Computed values

1. Cu6Ag6RuCo3 in Pm, uniaxial [100] strain of -0.5%: PET-OMat-S (machine-learned potential) V/N 14 Å³ per atom
2. BaCoCl4 in I41/amd: r2SCAN+U+rVV10 Néel temperature TN 4.9 K, MFA critical temperature Tc 7.6 K, Curie–Weiss temperature -7.6 K, width of the magnon spectrum 1.3 meV, maximum magnon velocity v_max 1.2 km s⁻¹, lowest spin-wave speed c_min 0.67 km s⁻¹
3. Cd3Mg2Se5 in I-4m2, T/K = 300: r2SCAN+rVV10 intragrain lattice thermal conductivity along a for a grain size of 100 nm 3.1 W/m-K, lattice thermal conductivity along the b axis within a single 100 nm grain 3.1 W/m-K, lattice thermal conductivity along the c axis within a single 100 nm grain 1.5 W/m-K
4. Pd2IrSc3 in P4/mmm: r2SCAN mean Bader charge on scandium atoms 1.61 e, mean Bader charge on iridium atoms -1.83 e, mean Bader charge on palladium atoms -1.50 e
5. Al2WSiON4 in P3m1, temperature: 300: r2SCAN+rVV10 largest eigenvalue of κ_lat (r2SCAN, phonon BTE, T = 300 K) 213.53 W/m-K, r2SCAN-BTE orientationally averaged lattice thermal conductivity at 300 K in the isotopically pure limit 150.41 W/m-K, 4ph scattering rate Γ_4ph normalised by the total rate for heat-carrying modes at 300 K (BTE with r2SCAN force constants) 1.6 %, cutoff MFP giving half of the total lattice thermal conductivity at 300 K by the BTE with the r2SCAN meta-GGA 157.4 nm, lattice contribution to the c-axis thermal conductivity at 300 K from Boltzmann transport theory at the r2SCAN level 5.95 W/m-K
6. α-trisilicon tetranitride: PBEsol lowest optical phonon frequency at Γ (imaginary shown as negative) 190.9 1/cm, relative permittivity εr (electronic contribution, averaged over directions) 4.329, orientationally averaged refractive index in the long-wavelength limit 2.080, signed birefringence (nε − nω) -0.017 [experimental value: refractive index = 2.1 (α, single crystal); Si3N4 (amorphous): electronic permittivity = 3.8]
7. GaZn5Ir4 in C2/m, 193Ir Mössbauer spectrum: r2SCAN average isomer shift relative to Ir metal -1.15 mm/s
8. PdNiNb6 in I4/mmm: r2SCAN ρλ along the worst axis 13.4 ×10⁻¹⁶ Ω m²
9. Co5Ti4Zr in P4/mmm: r2SCAN small-sphere absorption in water over the 400–700 nm range 8.4 μm²/μm³, small-sphere absorption in water over the 700–1350 nm range 6.3 μm²/μm³
10. CdPd2Yb2 in P4/mbm: r2SCAN (remark: metallic, and in good metals electrons carry most of the heat) bulk/shear modulus ratio 2.57, P-wave velocity VP 3.30 km s⁻¹, transverse acoustic velocity 1.67 km s⁻¹, average acoustic velocity 1.87 km s⁻¹, Debye temperature (ΘD) 200 K, κL,min 0.47 W/m-K
11. tin(II) oxide in Pmn21, O-site vacancy (V_O): r2SCAN+rVV10 with HSE06 band edges (remark: further charges may be stable) emission FWHM at 300 K for electron capture in charge state +1 0.44 eV
12. Al0.867Co0.133P in F-43m, random substitutional alloy: r2SCAN density ρ 2.61 g/cm3